DFT results

Task: estimate the r2SCAN result for K₃Na₂LiTeO₆ in Cc, #9.
Answer: band center of the strongest IR absorption 387 cm^-1, infrared intensity IIR of the strongest IR-active phonon 748 km/mol, total IR intensity 5215 km/mol and highest polar longitudinal optical phonon frequency 673 cm^-1

Task: estimate the HSE06 result for Rb₂PbHgCl₆ in R3̄, #148.
Answer: computed minimum direct band gap 3.36 eV, computed electronic band gap Eg with SOC included 2.43 eV and computed SOC-corrected minimum direct gap 3.22 eV

Q: What does r2SCAN+rVV10 give for glassy HfAlZrOxNy (Hf:Al:Zr = 77:15:8, O:N = 78:22) (remark: a learned potential made the glass; this method failed its lab check; its conductivities tend to be low)?
A: The Allen–Feldman κ at 600 K is 0.988 W/m·K.

Task: estimate the the study of doping limits (r2SCAN+rVV10, against HSE06's band edges) result for YAlSe₃ in P2₁/c, #14.
Answer: E_pin(p-type) − E_VBM 0.21 eV and depth of the n-type pinning level below the bottom of the conduction band 0.29 eV

Task: estimate the r2SCAN + spin-orbit coupling result for electron carriers in Au₂Bi in Fd3̄m, #227 (remark: The undoped crystal's own electrons and holes change the coefficient by 10 μV/K or more up to 10²¹ per cm³ at 300 K, up to 10²¹ at 600 K and up to 10²¹ at 900 K, and the second set's often at heavier doping and lower temperature too. Those values hang on the overlap, and on giving electrons and holes the same relaxation time. r2SCAN can close a real gap).
Answer: S (300 K, doping 1e+18 cm⁻³) 0 uV/K, S (300 K, doping 1e+19 cm⁻³) 0 uV/K, S (300 K, doping 1e+20 cm⁻³) 0 uV/K and S (300 K, doping 1e+21 cm⁻³) -1 uV/K

Task: estimate the r2SCAN result for Sr₂Rh₃Ge in R3̄m, #166.
Answer: shear modulus μ 44.7 GPa, E 118 GPa, Poisson ratio 0.32, crystal density 8.11 g/cm³, bulk modulus (K) 108 GPa and universal anisotropic index 0.50

Task: estimate the HSE06 result for the complex formed by arsenic incorporated on the silicon sublattice and nitrogen incorporated on the oxygen sublattice in α-quartz silicon(IV) oxide in P3₂21, #154 (remark: the host may rearrange around As_Si–N_O(-2)).
Answer: metastable trap level Et − Ev (-1/-2) 5.60 eV and metastable trap depth Ec − Et (-1/-2) 2.19 eV

Q: What does r2SCAN + spin-orbit coupling give for AsS₂ in P1̄, #2?
A: The thermopower S (undoped, best-conducting direction, 900 K) is 365 uV/K, the undoped Seebeck coefficient along the second-best conducting direction at 900 K is -306 uV/K and the Seebeck coefficient S of the undoped material at 900 K along the principal axis of lowest conductivity is -847 uV/K.

Task: estimate the r2SCAN+rVV10 result for the (110) surface of Nb8Rh in I4/mmm (20.5 Å film).
Answer: γ_surf 2.82 J m-2

Task: estimate the HSE06 result for the (40-1) surface of InCr5Se8 in Cm (ending in Se over Cr, Se, 2 Se, Cr and In, from the bulk band edges).
Answer: surface ionization potential (IP) 5.95 eV

Q: What does r2SCAN give for LaFeGa3 in Pm-3m?
A: The main component Vzz of the EFG tensor at La is -0.34 ×10²¹ V/m², the η of the EFG at La is 0.00, the magnitude of CQ(La) is 1.69 MHz, the highest zero-field quadrupole resonance frequency of the La nuclei is 0.362 MHz, the main component Vzz of the EFG tensor at Fe is 0.88 ×10²¹ V/m² and the η of the EFG at Fe is 0.00.

Task: estimate the r2SCAN+U result for K3Zn2CoF9 in P-3m1.
Answer: E_hull 1 meV atom⁻¹ and crystal density 3.97 g/cm³

Q: What does PET-OMat-S (machine-learned potential) give for In₃Ga₂AlP₆ in Pm, #6?
A: The average volume per atom is 23.5 Å³ per atom.

Q: What does r2SCAN give for BiCu₃Se₄ in I4̄2m, #121?
A: The enthalpy of formation is -0.23 eV per atom.

Task: estimate the r2SCAN+rVV10 result for CsNa2Pu2Br7 in I4/mmm.
Answer: average volume per atom 34.2 Å³ per atom

Q: What does r2SCAN give for ScHfZnGa in P4mm, #99?
A: The intraband plasma frequency is 2.37 eV, the RMS Fermi velocity is 3.93 ×10⁵ m/s, the figure of merit ρ0λ is 39.7 ×10⁻¹⁶ Ω m², the min. plasma freq. is 2.05 eV, the largest principal value of ωp is 2.51 eV and the ρλ along the most favorable axis is 35.7 ×10⁻¹⁶ Ω m².

Task: estimate the r2SCAN+rVV10 result for Al(111) on top of Hf-terminated SrHfO₃(101) (orthorhombic perovskite type) (remark: this method failed its lab check).
Answer: ideal work of separation 1.25 J m-2, effective work of adhesion min(W_sep, 2γ_metal) 1.25 J m-2 and θc 78 °

Task: estimate the r2SCAN result for Li₂CeTeO₆ in R3̄, #148.
Answer: main component Vzz of the EFG tensor at Li 0.167 ×10²¹ V/m², η of the EFG at Li 0.00, magnitude of CQ(Li) 0.161 MHz, highest zero-field quadrupole resonance frequency of the Li nuclei 0.081 MHz, main component Vzz of the EFG tensor at Ce -21.7 ×10²¹ V/m² and η of the EFG at Ce 0.00

Q: What does r2SCAN give for Ni₁₂Ga₃Ge in P4/mmm, #123?
A: The partial DOS of Ni 3d states at EF per eV and Ni atom is 0.63, the partial DOS of Ga 4s states at EF per eV and Ga atom is 0.12, the partial DOS of Ga 4p states at EF per eV and Ga atom is 0.15, the partial DOS of Ge 4s states at EF per eV and Ge atom is 0.047 and the partial DOS of Ge 4p states at EF per eV and Ge atom is 0.18.

Q: What does vdW-DF-C09 give for WMoS4 in R3m?
A: The enthalpy of formation is -1.14 eV per atom.

Q: What does r2SCAN give for wolfram (W)?
A: The real permittivity ε′ at 633 nm is 6.1 and the imaginary relative permittivity (2nk) at 633 nm is 25.

Task: estimate the PBEsol result for tetragonal Mo5Si3 in I4/mcm (at 4 GPa).
Answer: computed band-gap energy 0.00 eV
As measured, Mo5Si3 (I4/mcm) at ambient pressure has a band gap of 0 eV (metallic, no gap).

Task: estimate the r2SCAN result for Ti₄CN₃ in R3̄m, #166.
Answer: bulk modulus 288 GPa

Task: estimate the r2SCAN result for PmCuMgSe₃ in P2₁/m, #11 (remark: 4f levels left out).
Answer: E_hull 13 meV atom⁻¹ and crystal density 5.86 g/cm³